Calculated properties

## SrSe<sub>2</sub> (space group I4/mcm, #140), holes
r2SCAN with spin–orbit coupling results
remark: The undoped crystal's own electrons and holes change the coefficient by 10 μV/K or more up to 10¹⁸ per cm³ at 900 K, and the second set's often at heavier doping and lower temperature too. Those values hang on the gap, and on giving electrons and holes the same relaxation time. r2SCAN usually makes a gap too narrow. HSE06 gives these bands a gap of 1.47 eV
Seebeck coefficient S at T = 300 K and doping concentration 1e+18 cm⁻³: 430 μV/K
Seebeck coefficient S at T = 300 K and doping concentration 1e+19 cm⁻³: 238 μV/K
Seebeck coefficient S at T = 300 K and doping concentration 1e+20 cm⁻³: 85 μV/K
Seebeck coefficient S at T = 300 K and doping concentration 1e+21 cm⁻³: 28 μV/K

## ordered In<sub>0.8</sub>Ga<sub>0.2</sub>P<sub>0.2</sub>As<sub>0.8</sub> (space group Imm2, #44)
HSE results
computed E<sub>g</sub> (direct): 0.596 eV
harmonic mean of the directional hole effective masses: 0.096 m₀

## GaZn<sub>2</sub>Pt<sub>3</sub> (space group P-3m1, #164)
r²SCAN results
product of resistivity and electron mean free path along the least favourable axis: 8.70 ×10⁻¹⁶ Ω m²

## CrTa<sub>3</sub>Zr<sub>2</sub> (space group R-3m, #166), +1.2% axial strain in the [1-100] direction
HSE results
mean density of states in a window of roughly ±0.2 eV centred on E<sub>F</sub>: 0.745 states/eV per atom

## VPuTlO<sub>6</sub> (space group C2, #5)
r2SCAN+U results
computed E<sub>g</sub> (direct): 1.83 eV
computed E<sub>g</sub>^SOC: 1.70 eV

## Sc<sub>3</sub>Mg<sub>4</sub>Si<sub>8</sub>O<sub>24</sub> (space group P2, #3)
r²SCAN results
density: 3.13 g/cm^3

## In<sub>2</sub>AgAsS<sub>2</sub> (space group I-4m2, #119)
r2SCAN+rVV10 results
ΔE<sub>f</sub>: -0.46 eV/atom

## YLiKCl<sub>5</sub> (space group C2/c, #15)
r2SCAN+rVV10 results
NN Li–Cl separation: 2.33 angstrom
NN Y–Cl separation: 2.63 angstrom
NN K–Cl separation: 3.07 angstrom

## MgNi2Ge2 (space group I4/mmm)
r²SCAN results
DOS at E<sub>F</sub>: 0.52 per eV per atom

## Al<sub>5</sub>Cu<sub>2</sub> (space group R-3m, #166), +1.6% equibiaxial strain in (0001)
EAM (force field) results
strain energy: 3.682 meV atom⁻¹
mean in-plane stress σ<sub>∥</sub> (positive = tensile): 2.341 GPa

## HfNa<sub>4</sub>O<sub>4</sub> (space group P-1, #2)
r²SCAN results
energy above the convex hull: 45 meV atom⁻¹
cohesive energy (E<sub>coh</sub>): 4.75 eV/atom
density: 4.12 g/cm^3
formation enthalpy with spin-orbit coupling: -2.306 eV/atom

## VCd<sub>2</sub>Tl<sub>3</sub>F<sub>9</sub> (space group P-3m1, #164)
r2SCAN+U results
effective mass of electrons in the (001) plane: 0.55 m₀
electron effective mass along c: 0.52 m₀

## B<sub>6</sub>AlPSb<sub>6</sub> (space group Imm2, #44)
r²SCAN results
harmonic mean of the directional hole effective masses: 0.200 m₀

## LaRu2Si2 (space group I4/mmm)
r²SCAN results
ΔE<sub>f</sub>: -0.94 eV/atom

## Tl2PtCl6(110) covered by AlAs(110)
r2SCAN+rVV10 with HSE06 band edges results
ΔE<sub>v</sub> (film relative to the substrate): 1.46 eV
ΔE<sub>c</sub> (film relative to the substrate): 0.884 eV

## ScAl2CNO (space group R-3m)
r2SCAN+rVV10 results
ΔE<sub>f</sub>: -1.86 eV/atom